Calculated properties

compound  space group  system  functional  remark  result
YZr₂N₃  P-3m1  -  HSE  -  density of states N(E) averaged over approximately E_F ± 0.2 eV 0.217 states/eV per atom; G_VRH 165.0 GPa; aggregate Young's modulus Y (VRH) 401.8 GPa; elastic constant C11 446.5 GPa; elastic constant C12 118.9 GPa; elastic constant C13 140.1 GPa
chalcopyrite cadmium silicon diphosphide  -  (100) in-plane biaxial strain of -1%  SevenNet-l3i5 (machine-learned potential)  -  volume 21.5 Å³/atom
NiCu  P4/nmm  -  GGA-PBEsol  -  bulk resistivity at room temperature 3.0 micro-ohm cm
Co₆Ni₅Te₂  P4mm  -  r²SCAN  the magnetic order is undecided  magnetic moment 1.04 μB/atom